Computed values

Crystal  Symmetry  System  Method  Result
Au2Si2Sr  I4/mmm, tetragonal  -  PBEsol  lowest ω_opt(Γ) (< 0 if imaginary) 59.32 cm^-1; mean coefficient of linear thermal expansion at room temperature 15.34 10⁻⁶/K; Grüneisen constant γ at room temperature 2.226; heat capacity at room temperature under constant pressure 121.70 J/(mol K); entropy S at T = 298.15 K 191.35 J/(mol K)
Au2HfPd  Pmn21, orthorhombic  element: Au  PBEsol, harmonic, at constant volume  constant-volume heat capacity at 298 K (PBEsol, harmonic approximation) 97.2 J/(mol K)